{"formula": "tetragonal Ag2Mn4GeTe3", "sg": "P-4m2", "xc": "r²SCAN+rVV10", "largest atomic moment [μB]": 4.05, "magnetisation [T]": 0.00, "size of the spin polarisation at Fermi level [%]": 0.00, "lead of parallel spins over the best other order [meV per magnetic atom]": -286}
{"formula": "cubic TiRh7", "sg": "Fm-3m", "xc": "DFT (r2SCAN)", "volume [Å³/atom]": 13.8}
{"formula": "ScWO4", "sg": "Cmmm", "case": "at 300 K", "xc": "r²SCAN+U", "median speed (heat carriers along the best direction) [km/s]": 3.3, "median lifetime (heat carriers along the best direction) [ps]": 7.8}
{"formula": "monoclinic In2Ga4Bi", "sg": "P2/m", "xc": "DFT (r2SCAN)", "nearest neighbours (Ga–Ga) [Å]": 2.78, "nearest neighbours (Ga–Bi) [Å]": 3.06, "nearest neighbours (In–Ga) [Å]": 3.06}